Simulation summary

According to r²SCAN+rVV10, CsAgInBr₆ (C2, No. 5) has a hole mass along the b-axis of 18 m_0, a hole mass 10° off the bc-plane normal of 30 m_0 and a m* of holes at 10° from the c-axis of 35 m_0.